Simulation summary

SrMgBiF in P4/nmm by hybrid DFT (HSE06) -> unit cell volume (Z = 2) 196.1 Å³
Hf4N3 in I4/mmm by PET-MAD-S 1.6 (machine-learned potential) -> cell volume V 184.9 Å³, number of formula units Z 2